Computed values

HSE06 run on ordered RbCuS0.5Te0.5 (space group Amm2), uniaxial [010] strain of +1.5% finished: maximum first-shell bond length around tellurium = 2.454 angstrom